Computed values

* CdIn4As4Se (No. 160): HSE06 p-type Fermi surface complexity factor calculated with the HSE06 hybrid functional 1.6, HSE06 hole effective mass along the lightest direction 0.20 m_0, largest principal hole effective mass (HSE06) 9.18 m_0, smallest HSE06-calculated vertical energy distance from the hole band to the next band near the VB edge 0.14 eV, assured valence-band Fermi surface complexity factor Nv*K* from HSE06 1.6, assured hole density-of-states effective mass (HSE06) 0.41 m_0